| compound | space group | method | result |
|---|---|---|---|
| rhombohedral Sc2RuFeO6 | #146 | DFT (PBEsol) | cell volume V (hexagonal axes) 323.7 Å³; number of formula units Z 3; volume per atom 10.79 Å³ |
| tetragonal LiBaScAs2 | #119 | DFT (PBEsol) | cell volume V (Z = 2) 243.3 Å³ |